Calculated properties

Ag12 La1 in I4/mmm by r2SCAN => heat of formation -0.1 eV/atom
O4 Ta1 Y1(110) surface in Pmn2₁, t_film = 9.7 Å by SevenNet-l3i5 (machine-learned potential) (remark: doubtful: the cells may differ in a second way, such as a distortion that only some of them made, so their differences needn't come from the stated change) => surface energy 0.7 J/m²